Simulation summary

- UBrCl2 (space group Cmcm): r²SCAN+rVV10 mean net atomic charge of U from Bader analysis 2.10 e, mean net atomic charge of Br from Bader analysis -0.66 e, mean net atomic charge of Cl from Bader analysis -0.72 e
- Y<sub>6</sub>InAl<sub>2</sub> (space group Immm): r2SCAN mean net atomic charge of Y from Bader analysis 1.11 e, mean net atomic charge of In from Bader analysis -2.45 e, mean net atomic charge of Al from Bader analysis -2.09 e
- Y<sub>2</sub>O<sub>3</sub> (yttrium(III) oxide) (space group Pbca): r2SCAN mean net atomic charge of Y from Bader analysis 2.21 e, mean net atomic charge of O from Bader analysis -1.47 e
- V<sub>3</sub>Co<sub>3</sub>Ga<sub>2</sub> (space group Pn-3m): r2SCAN mean net atomic charge of V from Bader analysis 0.77 e, mean net atomic charge of Co from Bader analysis -0.63 e, mean net atomic charge of Ga from Bader analysis -0.22 e